First-principles data

BaSrO2 (space group R-3m)
functional: HSEsol
unit cell volume (hexagonal axes): 222.0 Å³
number of formula units Z: 3

Co2Pd2Fe (space group I4mm)
functional: mBEEF
remark: doubtful: it relaxed to a cell whose proportions differ from the given one's by over 8%
volume of the conventional unit cell (10 atoms): 128.3 Å³

YFeTe3 (space group Pm-3m)
functional: LDA
remark: doubtful
conventional cell volume: 124.6 Å³
number of formula units Z: 1

Al2S3 (dialuminum trisulfide) (space group C2/m)
functional: r2SCAN+D3(BJ)
unit-cell volume (20 atoms): 445.9 Å³
volume per atom: 22.29 Å³

Ni6InSn (space group P-6m2)
functional: LDA
unit cell volume (Z = 1): 96.67 Å³

SrInAlAs2 (space group P-3m1)
functional: r2SCAN+rVV10
conventional cell volume (Z = 2): 262.4 Å³

Hf2Zr3NbN6 (space group P-62m)
functional: TM
volume of the unit cell (Z = 1): 138.9 Å³

cubic SrZrO3 (space group Pm-3m)
functional: MACE-MPA-0 (machine-learned potential)
cell volume V: 73.90 Å³
number of formula units Z: 1
volume per atom: 14.78 Å³

CoCN2 (cobalt cyanamide) (space group P6_3/mmc)
functional: r2SCAN+U
volume of the conventional unit cell: 83.92 Å³
number of atoms in the cell: 8
volume per atom: 10.49 Å³

RbCoBr3 (space group P63/mmc)
functional: r2SCAN+U+rVV10
conventional cell volume (Z = 2): 289.6 Å³

KAs4O6F (space group C2/m)
functional: r2SCAN+rVV10
volume of the unit cell (24 atoms): 384.0 Å³
volume per atom: 16.00 Å³

HoV6Pb4Si2 (space group P6/mmm)
functional: PBE
cell volume V: 234.5 Å³
number of atoms in the cell: 13

Mg2Ni5GaB2 (space group P4/mbm)
functional: r²SCAN
unit cell volume (Z = 2): 218.2 Å³
volume per atom: 10.91 Å³

TiVNi6 (space group Cmmm)
functional: r2SCAN+rVV10
cell volume (Z = 2): 176.7 Å³
volume per atom: 11.04 Å³

wurtzite indium monoarsenide
functional: PBE+D3
volume of the unit cell: 115.1 Å³
number of atoms in the cell: 4

M'-YTaO4 (space group P2/c)
functional: r2SCAN+D3(BJ)-ATM
unit cell volume (Z = 2): 146.2 Å³